First-principles data

crystal  symmetry  functional  result
KBaBiO4  I4mm  r²SCAN  conduction-band effective mass 0.73 m0
Sc8PSe3S3  R-3m  r²SCAN  bare plasma frequency ωpl 2.59 eV; square root of the mean-square Fermi velocity 3.28 ×10⁵ m/s; interconnect figure of merit ρλ 27.3 ×10⁻¹⁶ Ω m²; ωp,min 1.94 eV; largest principal plasma frequency 2.86 eV; product of bulk resistivity and mean free path (ρ0λ) along the optimal axis 22.4 ×10⁻¹⁶ Ω m²